Computed values

Calculations on SrBe₂Si₂O₇ (space group Pmn2₁) with HSE06 yield a calculated energy band gap of 7.36 eV.

Calculations on CsNaC₂ (space group Pbcm) with r2SCAN yield a calculated energy band gap of 3.63 eV.

With PBE0, we obtain for Y₃GaSe₄S₂ (space group P1) (+3.6% isotropic strain within the (001) plane) a calculated energy band gap of 3.08 eV.

Calculations on Na2CoGeO4 (space group Pc) with HSE06 yield a calculated energy band gap of 3.21 eV.